formula; symmetry; case; theory; result
Na2AgAs; Cmcm; at 300 K; DFT-r2SCAN; "phonon frequency below which 50% of the heat is carried 42 cm-1; phonon frequency below which 90% of the heat is carried 123 cm-1"
C6H6CdN8O4; C2/c, #15; -; r2SCAN+rVV10; electron effective mass 21.00 m_e